DFT results

Compound, Space group, Theory, Result
tetragonal CsAcTa₂O₇, P4/mmm, r2SCAN meta-GGA, hole mass (in the ab plane) 1.8 m_e
rhombohedral NaNbN₂, R3̄m, r2SCAN meta-GGA, hole mass (in the ab plane) 0.27 m_e; hole mass (along c) 15 m_e
orthorhombic Tm₂MoSbO₈, Cmmm, r²SCAN+U, hole mass (along c) 2.0 m_e; hole mass (along b) 2.4 m_e; hole mass (along a) 2.6 m_e
monoclinic FrCuAu₂S₂, C2/m, r²SCAN+rVV10, hole mass (at 7° from a) 0.39 m_e; hole mass (along b) 0.53 m_e; hole mass (at 7° from the normal to the ab plane) 1.7 m_e
KBiMnCl6, P-31c, r²SCAN+U+rVV10, hole mass (in the ab plane) 19 m_e; hole mass (along c) 31 m_e
monoclinic C₁₆H₁₀F₄O₂S₂, C2/c, r²SCAN+rVV10, hole mass (at 7° from the normal to the bc plane) 1.4 m_e; hole mass (at 7° from c) 45 m_e
rhombohedral Cs₃NbPoS₃, R3m, r²SCAN+rVV10, hole mass (in the ab plane) 8.7 m_e; hole mass (along c) 12 m_e
NaMgAl(SO4)3, R3c, r2SCAN meta-GGA, hole mass (in the ab plane) 1.9 m_e; hole mass (along c) 7.5 m_e